Simulation summary

Task: estimate the r²SCAN result for Ba2ScPt4Sn3 [P-4m2].
Answer: volume of the unit cell 241.6 Å³ and number of atoms in the cell 10

Q: What does r2SCAN+U give for CaFe4V2O12 [R3m]?
A: The volume of the unit cell (hexagonal axes) is 705.7 Å³ and the number of formula units Z is 3.

Task: estimate the MACE-MPA-0 (machine-learned potential) result for YAuS2 [R-3m].
Answer: unit-cell volume (hexagonal axes) 324.4 Å³ and number of atoms in the cell 12

Task: estimate the r2SCAN+U result for Li4WO5 [I4].
Answer: volume of the conventional unit cell 176.8 Å³ and number of formula units Z 2

Task: estimate the GGA-PBEsol result for Ta3Mo4 [I4mm].
Answer: unit cell volume 226.9 Å³, number of atoms in the cell 14 and volume per atom 16.21 Å³

Q: What does rev-vdW-DF2 give for NbSnS2Se2 [P3m1]?
A: The volume of the conventional unit cell is 131.7 Å³ and the number of atoms in the cell is 6.

Task: estimate the r²SCAN result for Pt3AgO [C2/m].
Answer: cell volume V (160 atoms) 2366 Å³ and volume per atom 14.79 Å³

Q: What does PET-OMat-S+D3(BJ) (machine-learned potential) give for ZnO [R3m]?
A: The volume of the unit cell (hexagonal axes, 30 atoms) is 364.0 Å³.